DFT results

Co3O2(BO3) [#55] was studied in r2SCAN+U, where its incompressibility equals 189 GPa.
Within r2SCAN+rVV10, CdTiSnSe4Br2 [#156] is found to have an incompressibility of 30 GPa.